* tetragonal Cu₂InPt₉ in P4/mmm, #123: DFT-r2SCAN E_form -0.22 eV/atom
* triclinic C₁₃H₁₄FIN₂ in P1̄, #2: r2SCAN+rVV10 elastic stiffness C11 25.3 GPa, elastic stiffness C12 3.8 GPa, elastic stiffness C13 14.2 GPa, elastic stiffness C22 19.2 GPa, elastic stiffness C23 4.5 GPa, elastic stiffness C33 19.7 GPa
* Ruddlesden-Popper Ba₂O₄Sn, carbon on the oxygen site (C_O) (next to 1 Sn), 1/20 substitution: DFT-PBEsol theoretical largest energy gap near the Fermi level 1.074 eV, theoretical E_LUMO − E_HOMO 1.074 eV
* galaxite (Al₂MnO₄): DFT-r2SCAN theoretical Eg^dir 3.20 eV
* triclinic Ca₂LaMoO₆ in P1̄, #2: r2SCAN+U elastic stiffness C44 56.1 GPa, elastic stiffness C55 58.5 GPa, elastic stiffness C66 68.5 GPa, elastic stiffness C14 -2.3 GPa, elastic stiffness C15 11.2 GPa, elastic stiffness C16 5.2 GPa
* rhombohedral NaO₉RbSi₄ in R3, #146: DFT-HSE06 theoretical bandgap 5.92 eV
* HfPtGa6 in R-3m: DFT-r2SCAN product of resistivity and electron mean free path along the least favourable axis 23.9 ×10⁻¹⁶ Ω m²
* cubic CoCuHfSc in F4̄3m, #216: r2SCAN with spin–orbit coupling spin magnetization μ₀M 0.09 T
* trigonal CdHg₃Se₈Zn₄ in P3m1, #156, cell parameters taken from CdHg₃Zn₄S₈: GW (G0W0@r2SCAN) theoretical bandgap 0.80 eV
* rhombohedral Ba₂Ca in R3̄m, #166: DFT-r2SCAN shear modulus 3.6 GPa, elastic modulus 9.5 GPa, ν 0.34, ρ 2.96 g cm⁻³, bulk modulus under hydrostatic loading 9.7 GPa, universal elastic anisotropy index 4.9
* tetragonal AgFeSn₄ in I4/mcm, #140: DFT-r2SCAN elastic stiffness C11 120 GPa, elastic stiffness C12 30.9 GPa, elastic stiffness C13 40.1 GPa, elastic stiffness C33 108 GPa, elastic stiffness C44 13.3 GPa, elastic stiffness C66 36.3 GPa
* MnFe2PtNi2 in P2/m: DFT-PBEsol density of states within about 0.2 eV of the Fermi energy 0.791 states/eV per atom, spin polarization near EF -20.58 %, highest spin moment of any atom 2.885 Bohr magnetons